Computed values

Task: estimate the r2SCAN+U+rVV10 shifted to the HSE06 gap result for Rb2CdCrCl6 (space group No. 139).
Answer: refractive index at 589 nm (across c) 1.85 and refractive index at 589 nm (along c) 2.16

Task: estimate the r2SCAN+rVV10 result for BaH2S8 (space group No. 2).
Answer: volume 22.9 Å³ per atom

Q: What does r2SCAN+rVV10 give for UCdBi2 (space group No. 123)?
A: The nearest neighbours (Cd–Bi) is 3.29 Å and the nearest neighbours (U–Bi) is 3.29 Å.

Q: What does r2SCAN give for AlCrSe3 (space group No. 62) (at T = 600 K)?
A: The lattice thermal conductivity is 5.9 W/(m K), the isotopically pure lattice thermal conductivity is 6.0 W/(m K), the lattice thermal conductivity in 100 nm grains is 3.7 W/(m K), the lattice thermal diffusivity is 3.5 mm²/s, the isochoric heat capacity is 1.69 MJ/(m³ K) and the heat capacity weighted anharmonic linewidth percent of frequency is 1.6.

Q: What does r2SCAN with HSE06 band edges give for La on Ca's site in Ca2ScSbO6 (space group P21/c) (in the growth that favours it most)?
A: The formation energy with Fermi level in mid gap is -0.28 eV.

Q: What does r2SCAN+SOC give for Ba2Ag (space group I4/mmm)?
A: The density of states within about 0.2 eV of the Fermi level is 0.939 states/eV per atom and the mean Fermi velocity is 3.914 10⁵ m/s.

Q: What does rMGGAC give for Mn3Ga (space group P63/mmc) (remark: not the ground state; doubtful: the cells may be in different spin or electronic states, so their differences needn't come from the stated change)?
A: The magnetic moment is 2.13 μB per atom.
Measurements on Mn3Ga (D0_22, I4/mmm) find a saturation moment per atom of 0.1 μB.

Task: estimate the r2SCAN+SOC result for electrons in YPd2Bi (space group Fm-3m) (remark: The undoped crystal's own electrons and holes change the coefficient by 10 μV/K or more up to 10²¹ per cm³ at 300 K, up to 10²¹ at 600 K and up to 10²¹ at 900 K, and the second set's often at heavier doping and lower temperature too. Those values, of which some even have their sign reversed, hang on the overlap, and on giving electrons and holes the same relaxation time. HSE06 gives these bands no gap).
Answer: highest power factor over relaxation time (300 K) 1.8 ×10¹⁰ W/(m K² s), highest power factor over relaxation time (600 K) 3.8 ×10¹⁰ W/(m K² s) and highest power factor over relaxation time (900 K) 5.7 ×10¹⁰ W/(m K² s)

Q: What does r2SCAN+rVV10 give for Ba2SbI (space group No. 166)?
A: The electron density of states mass is 1.0 m_e, the effective density of conduction states at 300 K is 2.5e+19 per cm³, the distance to the next conduction band is 1.76 eV, the hole mass is 2.3 m_e, the hole density of states mass is 5.9 m_e and the effective density of valence states at 300 K is 3.6e+20 per cm³.

Q: What does r2SCAN+rVV10 give for 1L-PtTeS/1L-WSeTe (remark: unreliable, as it has next to no gap)?
A: The binding energy is 17.7 meV/Å², the spacing is 3.53 Å and the interface dipole is 0.633 eV.

Q: What does HSE06 give for HfWGa (space group No. 74)?
A: The density of states within about 0.2 eV of the Fermi level is 0.533 states/eV per atom.

Q: What does r2SCAN give for SrAl2C2 (space group No. 164)?
A: The magnetic moment is 0.00 μB per atom.

Task: estimate the rVV10 result for BiSbSTe2 (space group No. 12).
Answer: formation energy -0.23 eV per atom

Q: What does r2SCAN+SOC give for holes in HgCdTe2 (space group Pmn21) (remark: The undoped crystal's own electrons and holes change the coefficient by 10 μV/K or more up to 10¹⁸ per cm³ at 300 K, up to 10¹⁹ at 600 K and up to 10²⁰ at 900 K, and the second set's often at heavier doping and lower temperature too. Those values, of which some even have their sign reversed, hang on the gap, and on giving electrons and holes the same relaxation time. r2SCAN usually makes a gap too narrow. HSE06 gives these bands a gap of 0.45 eV)?
A: The highest power factor over relaxation time (300 K) is 4.1 ×10¹⁰ W/(m K² s), the highest power factor over relaxation time (600 K) is 12 ×10¹⁰ W/(m K² s) and the highest power factor over relaxation time (900 K) is 22 ×10¹⁰ W/(m K² s).

Task: estimate the r2SCAN with HSE06 band edges result for F on S's site in CuInSeS (space group Cc) (in the growth that favours it most).
Answer: formation energy with Fermi level in mid gap 0.98 eV

Task: estimate the r2SCAN+U result for 9R-barium manganite (space group No. 166).
Answer: largest atomic moment 2.57 μB, magnetisation 0.00 T and lead of parallel spins over the best other order -64 meV per magnetic atom
As measured, BaMnO3 (hexagonal, P63/mmc) has an ordered moment of 3 μB (for Mn, 1.8 K).

Q: What does HSE06 give for RbScHf2O6 (space group No. 123)?
A: The theoretical smallest direct gap is 3.294 eV.

Task: estimate the HSE06 result for strontium aluminum niobate (space group No. 87) (remark: doubtful).
Answer: theoretical band gap 4.61 eV

Q: What does r2SCAN give for Zr6Co5Ru (space group No. 65)?
A: The site moments (Ru) is 0.26 μB.

Task: estimate the HSE06 result for Ba3In2N4 (space group No. 15).
Answer: theoretical band gap 2.04 eV

Q: What does r2SCAN+rVV10 give for PuBi2 (space group No. 63)?
A: The states at Fermi level with spin-orbit coupling is 1.13 per eV per atom.

Task: estimate the r2SCAN result for HgZnS2 (space group Pmn21).
Answer: hole mass (along a) 0.29 m_e, hole mass (along c) 1.1 m_e and hole mass (along b) 25 m_e

Task: estimate the r2SCAN result for MnCoGe (space group P3m1) (at 300 K).
Answer: median free path (heat carriers) 11 nm, median speed (heat carriers) 2.7 km/s and median lifetime (heat carriers) 4.1 ps

Task: estimate the r2SCAN result for Ag2Au9In (space group No. 12).
Answer: bulk modulus 137 GPa

Task: estimate the PET-OMAD-S (machine-learned potential) result for In7PAs2Sb4 (space group No. 160) (remark: without LO-TO splitting).
Answer: highest zone-center phonon 294 cm⁻¹

Q: What does r2SCAN+rVV10 give for RbBe2PuCl8 (space group No. 148)?
A: The electron effective mass is 35.00 electron masses.

Q: What does r2SCAN with HSE06 band edges give for Eu on top of AlN (10-10) (remark: this method failed its lab check)?
A: The electron barrier is 2.65 eV and the hole barrier is 2.96 eV.

Task: estimate the r2SCAN+rVV10 result for Bi4TeSe5 (space group No. 166).
Answer: formation energy -0.39 eV per atom

Task: estimate the r2SCAN result for HfTi2N4 (space group No. 62).
Answer: magnetic moment 0.00 μB per atom

Q: What does r2SCAN+rVV10 give for a (101) slab of Mg2HgCdSe4 (space group No. 121) (terminated by half a layer of Hg over Se, from the bulk band edges)?
A: The surface ionization energy is 6.23 eV.

Q: What does r2SCAN give for Fe7Co (space group No. 166)?
A: The magnetisation is 2.56 T and the spin polarisation at Fermi level is -61 %.

Task: estimate the r2SCAN+rVV10 result for C2H7N7O (space group No. 14).
Answer: field gradient Vzz (O) 13.3 ×10²¹ V/m², field gradient's asymmetry (O) 0.53, quadrupole coupling size (O) 8.26 MHz and highest NQR line (O) 2.36 MHz